Task: estimate the DFT-r2SCAN result for Ca2SbI (R-3m).
Answer: conventional cell volume (hexagonal axes, Z = 3) 418.9 Å³

Q: What does DFT-r2SCAN give for CePtAl (Pnma)?
A: The conventional cell volume is 251.3 Å³ and the number of formula units Z is 4.

Task: estimate the rev-vdW-DF2 result for monoclinic Cl2NbO (C2/m).
Answer: conventional cell volume 320.9 Å³ and number of formula units Z 4

Task: estimate the PET-MAD-S 1.6 (machine-learned potential) result for trigonal CHfNTi (P3m1).
Answer: conventional cell volume 43.86 Å³ and number of formula units Z 1

Q: What does DFT-HSE06 give for monoclinic ordered Ga1.5Al0.5NP (Cm)?
A: The conventional cell volume is 243.8 Å³, the number of atoms in the cell is 16 and the volume per atom is 15.24 Å³.

Task: estimate the DFT-r2SCAN result for monoclinic Co3RhRu2Ta2 (C2/m).
Answer: conventional cell volume 211.7 Å³, number of atoms in the cell 16 and volume per atom 13.23 Å³

Task: estimate the rSCAN result for ZrHf2Al4 (I4/mmm).
Answer: conventional cell volume 264.5 Å³ and number of formula units Z 2

Task: estimate the HISS result for ZnGePAs (R3m).
Answer: conventional cell volume (hexagonal axes, Z = 3) 254.8 Å³

Task: estimate the HSE12s result for triclinic Au8HfScZn2 (P-1).
Answer: conventional cell volume 211.1 Å³ and number of formula units Z 1

Q: What does DFT-HSE06 give for tetragonal ordered Sn0.5Ge0.5As (I-42d)?
A: The conventional cell volume is 403.9 Å³ and the number of atoms in the cell is 16.

Task: estimate the DFT-r2SCAN result for orthorhombic BiN4SbZn2 (Pmn2_1).
Answer: conventional cell volume 232.9 Å³, number of atoms in the cell 16 and volume per atom 14.56 Å³

Q: What does MS2 give for tetragonal ordered Sr0.5Ca0.5HfO3 (P4/mmm)?
A: The conventional cell volume is 136.2 Å³ and the number of atoms in the cell is 10.

Task: estimate the EAM (force field) result for tetragonal Co4Ni4Pt5 (I4/m).
Answer: conventional cell volume (Z = 2) 320.0 Å³ and volume per atom 12.31 Å³

Task: estimate the DFT-r2SCAN result for orthorhombic BCsNa2O3 (Pmmn).
Answer: conventional cell volume 201.0 Å³ and number of atoms in the cell 14

Task: estimate the r2SCAN+U result for V3O4 (Cmmm).
Answer: conventional cell volume (14 atoms) 147.6 Å³

Q: What does SOGGA give for TaWAu8 (Cmmm)?
A: The conventional cell volume (Z = 2) is 331.2 Å³.